First-principles data

r²SCAN run on cubic Pd4MgLa (F-43m) finished: incompressibility = 118 GPa
r²SCAN run on Mg6Ge2Si (Immm) finished: phononic thermal conductivity κ_ph parallel to the crystallographic a axis at 300 K from the BTE at the r2SCAN level = 7.11 W/m·K, lattice thermal cond. κ_latt ∥ b (T = 300 K, r2SCAN, Boltzmann eq.) = 6.81 W/m·K, c-axis κ_lat at 300 K from first-principles Boltzmann transport (r²SCAN) = 6.04 W/m·K, thermal-conductivity-weighted median phonon mean free path at 300 K from r2SCAN BTE calculations = 27.6 nm, κ_L (avg., isotopically pure, 300 K, r2SCAN-BTE) = 6.97 W/m·K, four-phonon (4ph) share of scattering among the phonons responsible for heat transport at 300 K from the Peierls–Boltzmann equation in r2SCAN = 5.5 %
r²SCAN run on orthorhombic SnRh2Y6 (Immm) finished: Drude plasma energy ħΩ_p = 1.71 eV, square root of the mean-square Fermi velocity = 2.16 ×10⁵ m/s, ρ_0λ product = 40.0 ×10⁻¹⁶ Ω m², lowest plasma frequency ω_p = 1.48 eV, maximum plasma frequency = 2.04 eV, ρ × λ (best axis) = 27.4 ×10⁻¹⁶ Ω m²
r²SCAN run on hexagonal Sn2NiSc6 (P-62m) finished: orbital-resolved DOS at E_F for Sc 3d (eV⁻¹ per Sc atom) = 0.78, orbital-resolved DOS at E_F for Ni 3d (eV⁻¹ per Ni atom) = 0.21, orbital-resolved DOS at E_F for Sn 5s (eV⁻¹ per Sn atom) = 0.009, orbital-resolved DOS at E_F for Sn 5p (eV⁻¹ per Sn atom) = 0.21